First-principles data

r²SCAN+rVV10 predicts that trigonal BaMg2P2(10-11)/rhombohedral Sr3P2O8(01-15) has a work of separation of 0.72 J/m², a shortest distance across of 1.97 Å and an interface dipole of -0.04 eV. r²SCAN+rVV10 gives α-Al4SiC4(10-10)/rhombohedral MoS2(0001) a work of separation of 0.94 J/m², a shortest distance across of 1.78 Å and an interface dipole of -0.92 eV. r²SCAN+rVV10 gives Pt(001) in contact with PbF2(111) (remark: this method failed a lab check: a work of adhesion's change between two substrates) a work of separation of 0.890 J/m², a work of adhesion (at most twice the metal's surface energy) of 0.887 J/m² and a contact angle of 130 degrees. r²SCAN+rVV10 predicts that hexagonal MoTe2(0001)/orthorhombic PbZrO3(011) has a work of separation of 0.309 J/m², a shortest distance across of 3.04 Å and an interface dipole of 0.0234 eV. r²SCAN+rVV10 predicts that rhombohedral NdAlO3(10-14)/rhombohedral LaAlO3(11-20) has a work of separation of 3.65 J/m², a shortest distance across of 1.89 Å and an interface dipole of 0.429 eV. r²SCAN+rVV10 predicts that Pnma LaScO3(100) on F-43m BP(110) has a work of separation of 1.81 J/m², a shortest distance across of 1.47 Å and an interface dipole of -2.12 eV. r²SCAN+rVV10 predicts that rhombohedral CdCN2(01-12)/rhombohedral KErTe2(10-11) has a work of separation of 0.388 J/m², a shortest distance across of 2.80 Å and an interface dipole of 1.08 eV. r²SCAN+rVV10 predicts that TiO2(110) [P42/mnm]/tetragonal GeO2(110), fit 2 has a work of separation of 2.42 J/m², a shortest distance across of 1.90 Å and an interface dipole of -1.11 eV. r²SCAN+rVV10 predicts that β-Mo2N(001)/cubic BAs(100) (remark: this method failed a lab check: work of separation) has a work of separation of 2.67 J/m². r²SCAN+rVV10 gives cubic YH2(111)/hexagonal PtSb(10-10) a work of separation of 1.24 J/m², a shortest distance across of 2.84 Å and a contact potential of -1.71 eV. r²SCAN+rVV10 gives trigonal Co2AlSi2(0001)/rock-salt CdO(100) (remark: this method failed a lab check: work of separation) a work of separation of 1.89 J/m². r²SCAN+rVV10 gives hexagonal NiSb(10-10)/tetragonal ZrO2(001) (remark: this method failed a lab check: work of separation) a work of separation of 0.283 J/m². r²SCAN+rVV10 gives tetragonal Zr3Si(110)/α-Pt2Si(112) a work of separation of 4.18 J/m², a shortest distance across of 2.65 Å and a contact potential of -1.52 eV. r²SCAN+rVV10 gives antiperovskite K3AuO(110)/fluorite CaF2(110) a work of separation of 0.60 J/m², a shortest distance across of 2.28 Å and an interface dipole of -2.07 eV. r²SCAN+rVV10 gives tetragonal TiAl(101)/trigonal BaMg2Bi2(0001) (remark: this method failed a lab check: work of separation) a work of separation of 1.37 J/m². r²SCAN+rVV10 gives P4/mbm Ta3B2(100) on P6/mmm TaB2(10-12) a work of separation of 5.44 J/m², a shortest distance across of 1.76 Å and a contact potential of -0.74 eV. r²SCAN+rVV10 predicts that cubic NbC(100)/α-Pt2Si(112) has a work of separation of 1.94 J/m², a shortest distance across of 2.01 Å and a contact potential of -1.64 eV. r²SCAN+rVV10 gives tetragonal MgF2(100)/trirutile MgSb2O6(100) a work of separation of 2.27 J/m², a shortest distance across of 1.98 Å and an interface dipole of -0.472 eV. r²SCAN+rVV10 gives Pm-3m YPd3(100) on I-42d ZnSiAs2(110), fit 2 (remark: this method failed a lab check: work of separation) a work of separation of 2.42 J/m². r²SCAN+rVV10 gives hexagonal InN(0001)A/tetragonal ZrO2(101) a work of separation of 2.20 J/m² and a shortest distance across of 2.06 Å. r²SCAN+rVV10 gives Pm-3m VIr3(100) on Fm-3m ScAs(100) a work of separation of 3.92 J/m², a shortest distance across of 2.54 Å and a contact potential of 0.82 eV. r²SCAN+rVV10 gives P63/mmc Nd(0001) on Im-3m Nb(110) a work of separation of 2.78 J/m², a shortest distance across of 2.92 Å and a contact potential of -1.36 eV. r²SCAN+rVV10 predicts that fluorite-type NiSi2(110)/cubic ZnS(110) (remark: this method failed a lab check: work of separation) has a work of separation of 0.838 J/m². r²SCAN+rVV10 predicts that Fm-3m HgF2(110) on I4mm BaSrTi2O6(100) [perovskite (110)] has a work of separation of 1.83 J/m² and a shortest distance across of 1.98 Å.